{"formula": "Pmmn Cu3Al(001) on F-43m GaP(110)", "xc": "r2SCAN+rVV10", "d_min (film–substrate) [Å]": 2.21, "interfacial dipole energy [eV]": -0.02}
{"formula": "P-62m TaN(11-20) on Fm-3m SrTe(100), fit 2", "xc": "r2SCAN+rVV10", "d_min (film–substrate) [Å]": 2.70}
{"formula": "Pt(100)/RbI(100) stack", "xc": "r2SCAN+rVV10", "d_min (film–substrate) [Å]": 2.70, "interfacial dipole energy [eV]": 2.76}
{"formula": "PtSe₂(0001)/MgBr₂(0001) stack, fit 2", "xc": "r2SCAN+rVV10", "d_min (film–substrate) [Å]": 3.54, "interfacial dipole energy [eV]": 0.171}
{"formula": "I41md NbP(001) on Pm-3m LaPd3(100)", "xc": "r2SCAN+rVV10", "d_min (film–substrate) [Å]": 2.53}
{"formula": "Hf₃Ge(110)/rhombohedral MoS₂(0001) stack", "xc": "r2SCAN+rVV10", "d_min (film–substrate) [Å]": 2.42, "interfacial dipole energy [eV]": -1.03}
{"formula": "BaPd(010)/Sc₄C₃(100) stack", "xc": "r2SCAN+rVV10", "d_min (film–substrate) [Å]": 2.09}
{"formula": "Cu(100)/PrOI(001) stack", "xc": "r2SCAN+rVV10", "d_min (film–substrate) [Å]": 3.04, "interfacial dipole energy [eV]": 1.00}
{"formula": "P-62m TaN(10-11) on Fm-3m HfO2(110)", "xc": "r2SCAN+rVV10", "d_min (film–substrate) [Å]": 1.89, "interfacial dipole energy [eV]": 1.39}
{"formula": "MoB₂(10-14)/SiB₃(110) stack", "xc": "r2SCAN+rVV10", "d_min (film–substrate) [Å]": 1.82, "interfacial dipole energy [eV]": 0.60}
{"formula": "ZrRu(110)/Cu₂SnS₃(010) stack", "xc": "r2SCAN+rVV10", "d_min (film–substrate) [Å]": 2.45, "interfacial dipole energy [eV]": -0.41}
{"formula": "TiSi₂(010) (Fddd)/Te₂SO₇(010) stack", "xc": "r2SCAN+rVV10", "d_min (film–substrate) [Å]": 2.02, "interfacial dipole energy [eV]": -0.45}
{"formula": "YGe(001)/MgGeP₂(110) stack", "xc": "r2SCAN+rVV10", "d_min (film–substrate) [Å]": 2.53, "interfacial dipole energy [eV]": -1.47}
{"formula": "TiH₂(101)/RbDyS₂(0001) stack", "xc": "r2SCAN+rVV10", "d_min (film–substrate) [Å]": 3.18, "interfacial dipole energy [eV]": 2.41}
{"formula": "FeCo(110)/trigonal Si₃N₄(10-10) stack", "xc": "r2SCAN+rVV10", "d_min (film–substrate) [Å]": 1.95, "interfacial dipole energy [eV]": 0.322}
{"formula": "SiO₂(100) (I-42d)/Sc₂O₃(110) stack", "xc": "r2SCAN+rVV10", "d_min (film–substrate) [Å]": 1.63}
{"formula": "LaTe(100)/LiF(100) stack", "xc": "r2SCAN+rVV10", "d_min (film–substrate) [Å]": 3.15, "interfacial dipole energy [eV]": 0.590}
{"formula": "Ta₃B₂(100)/LaAsTe(001) stack", "xc": "r2SCAN+rVV10", "d_min (film–substrate) [Å]": 2.16, "interfacial dipole energy [eV]": -0.02}
{"formula": "tetragonal MoO₂(100)/ZrB₁₂(110) stack", "xc": "r2SCAN+rVV10", "d_min (film–substrate) [Å]": 1.38, "interfacial contact potential [eV]": 1.31}
{"formula": "NbAs(101)/HfSe₂(0001) stack", "xc": "r2SCAN+rVV10", "d_min (film–substrate) [Å]": 2.82, "interfacial dipole energy [eV]": -0.53}
{"formula": "CuAl(10-1)/IrF₃(0001) stack", "xc": "r2SCAN+rVV10", "d_min (film–substrate) [Å]": 1.73, "interfacial dipole energy [eV]": -1.23}
{"formula": "P4/mmm TiAlN2(001) [rock salt (100)] on R-3 ZnTiO3(10-14)", "xc": "r2SCAN+rVV10", "d_min (film–substrate) [Å]": 1.79, "interfacial dipole energy [eV]": -1.63}
{"formula": "Fm-3m Ag(111) on R-3 CrI3(0001)", "xc": "r2SCAN+rVV10", "d_min (film–substrate) [Å]": 2.88, "interfacial dipole energy [eV]": -0.573}
{"formula": "LaRh(111)/InAs(110) stack", "xc": "r2SCAN+rVV10", "d_min (film–substrate) [Å]": 2.55, "interfacial dipole energy [eV]": -1.04}